Au2BaSiSe4 (#20) by r2SCAN+rVV10 -> unit-cell volume (Z = 4) 851.5 Å³, volume per atom 26.61 Å³
Pt2NbSSe5 (#156) by r2SCAN+D3(BJ) -> unit-cell volume 193.4 Å³, number of formula units Z 1, volume per atom 21.49 Å³
CsCl-type ZnTi by DFT-r2SCAN -> unit-cell volume (2 atoms) 30.42 Å³
MgCuH3F (Amm2) by PET-MAD-S 1.6 (machine-learned potential) -> unit-cell volume (12 atoms) 114.2 Å³